When InZnAgTe$_{3}$ (#21) is calculated with r2SCAN+rVV10, the unit cell volume (24 atoms) is 757.4 Å³ and the volume per atom is 31.56 Å³.

We ran HSE on NiHfSi$_{2}$ (#63) and found that its unit-cell volume is 227.6 Å³ and its number of formula units Z is 4.

When Ba3CuN2O (P4/mmm) is calculated with r²SCAN, the conventional cell volume (7 atoms) is 149.3 Å³.

We ran SevenNet-l3i5 (machine-learned potential) on SnCdAg$_{2}$Te$_{4}$ (#42) and found that its cell volume is 1119 Å³ and its number of atoms in the cell is 32.

We ran PW91 on Ga$_{3}$In$_{3}$K$_{2}$ (#160) and found that its unit cell volume (hexagonal axes, 24 atoms) is 671.1 Å³ and its volume per atom is 27.96 Å³.

We ran MACE-MPA-0 (machine-learned potential) on Gd4BiSbN4 (P4/mmm) (remark: doubtful: it relaxed to a cell whose proportions differ from the given one's by over 8%) and found that its volume of the conventional unit cell (10 atoms) is 213.8 Å³.

When layered LiTiO2 (R-3m) is calculated with SevenNet-0 (machine-learned potential), the unit cell volume (hexagonal axes) is 110.6 Å³ and the number of formula units Z is 3.

When CuAl (#166) is calculated with GGA-PBE, the unit-cell volume (hexagonal axes, Z = 6) is 168.2 Å³.

We ran GGA-PBEsol on Zr2GaC (P63/mmc) and found that its unit cell volume (8 atoms) is 132.8 Å³.

We ran r2SCAN+rVV10 on KLiSc2Te4 (R-3m) and found that its unit cell volume (hexagonal axes, 24 atoms) is 691.0 Å³ and its volume per atom is 28.79 Å³.

We ran HSE on InAgPdHf (#216) and found that its cell volume V (Z = 4) is 292.6 Å³.

When Pd$_{2}$BrCl$_{3}$ (#2) is calculated with r2SCAN+rVV10, the conventional cell volume (12 atoms) is 286.6 Å³.

We ran r2SCAN+U on Ni$_{2}$NaO$_{3}$ (#10) and found that its volume of the conventional unit cell is 113.6 Å³ and its number of atoms in the cell is 12.

When reedmergnerite (NaSi$_{3}$BO$_{8}$) is calculated with rVV10, the unit cell volume (Z = 2) is 299.3 Å³ and the volume per atom is 11.51 Å³.

We ran SevenNet-l3i5+D3(BJ) (machine-learned potential) on Mg$_{2}$SiCO$_{6}$ (#155) and found that its conventional cell volume (hexagonal axes, 30 atoms) is 301.8 Å³.

We ran HSEsol on RbCs$_{4}$Br$_{5}$ (#123) and found that its unit cell volume is 374.7 Å³, its number of atoms in the cell is 10 and its volume per atom is 37.47 Å³.

When 2H-GaSb is calculated with LDA, the volume of the conventional unit cell (Z = 2) is 111.0 Å³.

When SrBaI$_{4}$ (#174) is calculated with r2SCAN+rVV10, the unit-cell volume is 706.0 Å³ and the number of formula units Z is 3.

When MoTi$_{2}$B$_{2}$ (#127) is calculated with r²SCAN, the volume of the unit cell (10 atoms) is 114.5 Å³.

When Ti3W2MoB4 (Amm2) is calculated with r²SCAN, the unit cell volume (20 atoms) is 228.0 Å³.

When NbGeSe (#129) is calculated with r2SCAN+D3(BJ) (remark: doubtful: the cells may differ in a second way, such as a distortion that only some of them made, so their differences needn't come from the stated change), the unit cell volume is 105.4 Å³ and the number of formula units Z is 2.

When NiSrSi (#129) is calculated with r²SCAN, the conventional cell volume (Z = 2) is 141.0 Å³ and the volume per atom is 23.50 Å³.

When MoSiO$_{5}$ (#15) is calculated with HSE, the unit-cell volume (28 atoms) is 352.2 Å³.

When Ni$_{3}$Pt$_{3}$CoFe (#115) is calculated with LDA, the unit cell volume is 97.20 Å³ and the number of atoms in the cell is 8.

When Y3Pt2Cd4 (C2/m) is calculated with GGA-PBEsol, the cell volume is 400.3 Å³ and the number of atoms in the cell is 18.

We ran GGA-PBEsol on RbCdCl2Br (P4/mmm) and found that its unit cell volume is 145.9 Å³, its number of formula units Z is 1 and its volume per atom is 29.19 Å³.

We ran r²SCAN on Ti$_{2}$Ca$_{3}$O$_{7}$ (#139) and found that its volume of the conventional unit cell (Z = 2) is 287.5 Å³.

We ran r²SCAN on Ba6SrHf(BO3)6 (No. 148) and found that its unit-cell volume (hexagonal axes, 96 atoms) is 1401 Å³.

We ran r²SCAN on La2Pd4AgGe3 (P-4m2) and found that its unit cell volume is 198.3 Å³, its number of formula units Z is 1 and its volume per atom is 19.83 Å³.

When FeV$_{3}$Sr$_{6}$O$_{14}$ (#38) is calculated with PBE+U, the cell volume V (Z = 2) is 626.9 Å³ and the volume per atom is 13.06 Å³.

We ran r²SCAN on anatase (TiO$_{2}$) and found that its volume of the conventional unit cell is 136.8 Å³ and its number of formula units Z is 4.

We ran HSE on AlCuI$_{4}$ (#82) and found that its unit cell volume (Z = 2) is 483.7 Å³.